S₆TaZr₂ (space group C2/m, #12) by r2SCAN+rVV10 => unit-cell volume (Z = 2) 388.2 Å³
CdS₂Se₃Sn₄ (space group R3m, #160) by PBEsol => cell volume (hexagonal axes) 966.3 Å³, number of formula units Z 3, volume per atom 32.21 Å³
Al3TiN4 (space group Pm-3m) by r²SCAN => cell volume V 69.36 Å³, number of atoms in the cell 8, volume per atom 8.670 Å³
LaPdSn (space group Pnma) by PBE => conventional cell volume 297.7 Å³, number of atoms in the cell 12
In2AgSb (space group P4/mmm) by PET-OMat-S (machine-learned potential) (remark: doubtful: it relaxed to a cell whose proportions differ from the given one's by over 8%) => volume of the unit cell (Z = 1) 99.89 Å³, volume per atom 24.97 Å³
Fe₂O₃ (space group R3̄c, #167) by PBE => unit cell volume (hexagonal axes, 30 atoms) 262.5 Å³, volume per atom 8.750 Å³
Ge₂S₂Se₄Te (space group Cm, #8) by r2SCAN+rVV10 => volume of the unit cell 426.8 Å³, number of atoms in the cell 18
HfNi₅ (space group F4̄3m, #216) by r2SCAN+rVV10 => volume of the conventional unit cell 286.9 Å³, number of formula units Z 4, volume per atom 11.96 Å³
CdPd₂Zn (space group Fm3̄m, #225) by rMS-RPBEl => conventional cell volume 250.7 Å³, number of atoms in the cell 16
CdTe₂Zn (space group P4̄m2, #115) by PBEsol => volume of the conventional unit cell 123.0 Å³, number of formula units Z 1
CrO₄Ru (space group Cmmm, #65) by MACE-MPA-0 (machine-learned potential) => volume of the conventional unit cell (12 atoms) 128.4 Å³, volume per atom 10.70 Å³
CaMg2Bi2 (space group P-3m1) by PBE => unit cell volume (Z = 1) 153.4 Å³, volume per atom 30.68 Å³
HMoS (space group Pm, #6) by r²SCAN => unit cell volume 92.16 Å³, number of formula units Z 2
Ag₅Cu₃ (space group I4mm, #107) by EAM (force field) => unit-cell volume 242.0 Å³, number of formula units Z 2, volume per atom 15.12 Å³
Ba₂BiNbO₆ (space group I4/m, #87) by PBEsol => cell volume V 309.3 Å³, number of formula units Z 2
AsF₆Rb (space group R3̄m, #166) by r²SCAN => conventional cell volume (hexagonal axes) 379.4 Å³, number of atoms in the cell 24
double perovskite Ca₃O₆Te by r²SCAN => conventional cell volume (20 atoms) 259.6 Å³
RbCeNiS3 (space group Cmcm) by r2SCAN+rVV10 => unit cell volume (24 atoms) 592.3 Å³, volume per atom 24.68 Å³
Ba2CuCd4Al3 (space group P-4m2) by PBEsol => unit cell volume 243.8 Å³, number of atoms in the cell 10
Hf₂N₆V₃Zr (space group P6̄2m, #189) by PBEsol => conventional cell volume 121.0 Å³, number of formula units Z 1
AcPt₂Sn₂ (space group I4/mmm, #139) by r²SCAN => cell volume V (10 atoms) 236.0 Å³
Ga₂SSe (space group R3m, #160) by LDA => unit cell volume (hexagonal axes) 264.9 Å³, number of formula units Z 3
In₂MgS₂Se₂ (space group R3̄m, #166) by r2SCAN+rVV10 => unit cell volume (hexagonal axes, 21 atoms) 535.7 Å³
AlAu₂Hf (space group P6₃/mmc, #194) by PBEsol => volume of the unit cell 143.4 Å³, number of atoms in the cell 8, volume per atom 17.93 Å³
ClLuO (space group P4/nmm, #129) by r2SCAN+D4 => cell volume (6 atoms) 95.58 Å³
Ca2NI (space group P63/mmc) by r2SCAN+D3(BJ)-ATM => unit cell volume (Z = 2) 179.1 Å³
α-quartz GeO₂ (space group P3₂21, #154) by rigid-ion Morse (force field) => conventional cell volume (9 atoms) 149.6 Å³, volume per atom 16.62 Å³
Al₃C₅Zr₃ (space group P6₃/mmc, #194) by PBEsol => unit cell volume 264.4 Å³, number of formula units Z 2
MnNiO₃ (space group P2₁2₁2₁, #19) by r2SCAN+rVV10 => unit cell volume (20 atoms) 179.6 Å³, volume per atom 8.980 Å³
LiMg₂Ni₂Sb₂ (space group R3m, #160) by r²SCAN => cell volume V (hexagonal axes, 21 atoms) 348.2 Å³
Ag₂CdS₄Si (space group Pc, #7) by r2SCAN+rVV10 => volume of the unit cell 351.0 Å³, number of formula units Z 2
AsGa₃N₄ (space group R3m, #160) by r²SCAN => unit cell volume (hexagonal axes) 300.3 Å³, number of atoms in the cell 24, volume per atom 12.51 Å³